Computed values

spinel lithium zinc chloride, electrons as charge carriers by HSE06 with spin–orbit coupling → S (300 K, doping 1e+18 cm⁻³) -381 μV K⁻¹, S (300 K, doping 1e+19 cm⁻³) -193 μV K⁻¹, S (300 K, doping 1e+20 cm⁻³) -69 μV K⁻¹
cubic Ba2AgTeO6 in Fm-3m, No. 225 by DFT-r2SCAN → magnetization M 0.03 Bohr magnetons per atom
GeNb(PO4)3 in R3c by DFT-r2SCAN → principal EFG component Vzz at the Ge site -0.147 ×10²¹ V/m², EFG asymmetry (Ge) 0.00, magnitude of CQ(Ge) 0.697 MHz, max. NQR freq. (Ge) 0.116 MHz, principal EFG component Vzz at the Nb site 4.62 ×10²¹ V/m², EFG asymmetry (Nb) 0.00
tetragonal Zr3NbCN3 in P4/mmm, No. 123 by DFT-PBEsol (remark: without LO-TO splitting) → ω_max(Γ) 586 1/cm
glassy B26Fe69W5 by DFT-r2SCAN (remark: a learned potential made the glass) → phonon heat capacity Cv(100 K) in the harmonic approximation 0.204 kJ/(kg K), phonon heat capacity Cv(150 K) in the harmonic approximation 0.294 kJ/(kg K), phonon heat capacity Cv(200 K) in the harmonic approximation 0.351 kJ/(kg K), phonon heat capacity Cv(250 K) in the harmonic approximation 0.389 kJ/(kg K), phonon heat capacity Cv(300 K) in the harmonic approximation 0.414 kJ/(kg K), phonon heat capacity Cv(400 K) in the harmonic approximation 0.444 kJ/(kg K)
orthorhombic LaFeSi2 in Cmcm, No. 63 by DFT-r2SCAN → density 5.60 g/cc, energy relative to the most stable decomposition products 3 meV/atom, cohesive energy 5.06 eV/atom, total DOS at the Fermi energy 0.39 per eV per atom
Ta2PdSb3 in P-4m2, on the lattice of Zr2PdSb3 by DFT-HSE06 → computed E_gap 0.00 eV
PaCo2Ni in P4/mmm by DFT-r2SCAN → density of states at the Fermi level with spin-orbit coupling 0.58 per eV per atom
gamma-lithium metaborate, temperature: 300 by Boltzmann equation in r2SCAN → average lattice thermal conductivity at 300 K from the Boltzmann transport equation with r2SCAN 35.19 W/m·K, κ_lat along the lowest-conductivity axis (T = 300 K, r²SCAN) 33.9 W/m·K, r2SCAN Boltzmann-equation mean phonon linewidth relative to frequency at 300 K 0.80 %, off-diagonal fraction κOD/κL at 300 K (BTE, r2SCAN) 1.00 %
K2N2F in C2/m by MS1 → atomic volume 19.1 A^3/atom
monoclinic MnCuAu4 in C2/m, No. 12 by DFT-r2SCAN → magnetization M 0.00 Bohr magnetons per atom
orthorhombic ScVCo2Sb2 in Pmn2_1, No. 31 by DFT-r2SCAN → rms displacement of Sc along the a axis at 298 K 0.068 Å, root-mean-square displacement of scandium atoms along b at 298 K 0.071 Å, root-mean-square displacement of scandium along the c axis at 298 K 0.067 Å, rms displacement of V along the a axis at 298 K 0.070 Å, root-mean-square displacement of vanadium atoms along b at 298 K 0.064 Å, root-mean-square displacement of vanadium along the c axis at 298 K 0.067 Å
KInBiH in P3m1 by rev-vdW-DF2 → enthalpy of formation -0.23 eV/atom
tetragonal LaMnGe in P4/nmm, No. 129, -2% uniaxial strain along [001] by PBEsol+DMFT → maximum dynamically screened moment of a d shell in the paramagnetic state 2.508 μB, largest equal-time local magnetic moment of any d shell 2.985 μB
hexagonal SrZrSi3O9 in P-6c2, No. 188, at 300 K by DFT-r2SCAN → frequency at which the normalised accumulated lattice thermal conductivity for 100 nm crystallites reaches 50% 85 1/cm, frequency at which the normalised accumulated lattice thermal conductivity for 100 nm crystallites reaches 90% 353 1/cm
cinnabar-type mercury monoxide, +1.5% biaxial strain in the (10-10) plane by vdW-DF-C09 → E(ε) − E(0) 1.911 meV/atom, average of the two in-plane principal stresses (tension taken as positive) 1.371 GPa
monoclinic Nb2V5Mo5 in C2/m, No. 12 by DFT-r2SCAN → volume scaling exponent of the magnetic moment 15.1, bulk modulus B 211 GPa
Sn3Ge4C in P3m1, +1% uniaxial strain along [0001] by DFT-PBEsol → atomic volume 23.9 A^3/atom
Al0.0625Ga0.9375As0.1875Sb0.8125/InAs interface grown on InAs(001) by HSE06 with spin–orbit coupling → barrier height for electrons going from Al0.0625Ga0.9375As0.1875Sb0.8125 to InAs -0.708 eV, barrier height for holes going from Al0.0625Ga0.9375As0.1875Sb0.8125 to InAs 0.508 eV, computed energy gap of Al0.0625Ga0.9375As0.1875Sb0.8125 0.500 eV, computed energy gap of InAs 0.300 eV
zinc-blende gallium mononitride by PBEsol, with HSE06's band energies → acoustic scattering fraction of the p-type resistivity ρac/ρ (nearest 5%) 45 %, hole transport lifetime τtr 55 fs, full-matrix-element hole mobility along the axis where it is largest 98 cm²/(V s), p-type Seebeck coefficient magnitude predicted by that model for 10¹⁸ carriers/cm³ 580 μV K⁻¹, m*_DOS,h (HSE06 bands) 2.44 m_0, weighted hole mobility μ(m*_DOS/me)^(3/2) 370 cm²/(V s)
orthorhombic europic fluoride by DFT-r2SCAN → magnetization M 1.50 Bohr magnetons per atom
glaserite K1.5Na0.5SO4 by DFT-r2SCAN → enthalpy of formation -2.03 eV/atom
tetragonal FeAl (iron monoaluminide) in P4/mmm, No. 123, (1 0 0) slab by DFT-r2SCAN → surface energy σ 2.28 J/m²
SrHgGa2Cl8 in R-3 by DFT-HSE06 → computed minimum vertical gap between the valence and conduction bands 3.64 eV, computed band-gap energy (incl. SOC) 3.39 eV, computed min. direct gap (incl. SOC) 3.65 eV
trigonal CsNO2 (caesium nitrite) in P3_121, No. 152, interstitial hydrogen by r2SCAN with HSE06 band edges → (+1/0) defect level above the top of the valence band 2.10 eV, (+1/0) defect level below the bottom of the conduction band 2.19 eV, (0/-1) defect level above the top of the valence band 3.68 eV, (0/-1) defect level below the bottom of the conduction band 0.62 eV
trigonal SrInFeF6 in P3m1, No. 156, on the lattice of BaInFeF6 by DFT-PBEsol → magnetization M 0.56 Bohr magnetons per atom
Fe2Co3Al in Cmmm by DFT-r2SCAN → atomic volume 11.4 A^3/atom
trigonal CeMnIrO6 in P-31c, No. 163 by r2SCAN+U → magnetic polarization J 0.21 T, spin polarisation P(EF) 99 %
tetragonal LaCoRh2B in P4/mmm, No. 123 by DFT-r2SCAN → atomic volume 14.9 A^3/atom
Cs3AgI2 in Cmcm by DFT-r2SCAN → rigidity modulus 4 GPa, Young modulus 11 GPa
Sc7Bi in Fm-3m by DFT-r2SCAN → reflectance (λ = 450 nm) 49 %, reflectance (λ = 550 nm) 51 %, reflectance (λ = 633 nm) 56 %, reflectance (λ = 650 nm) 55 %
tetragonal Zr3SiO8 in I-42m, No. 121, valence-band holes by HSE06 with spin–orbit coupling → S (900 K, doping 1e+18 cm⁻³) 852 μV K⁻¹, S (900 K, doping 1e+19 cm⁻³) 654 μV K⁻¹, S (900 K, doping 1e+20 cm⁻³) 456 μV K⁻¹, S (900 K, doping 1e+21 cm⁻³) 258 μV K⁻¹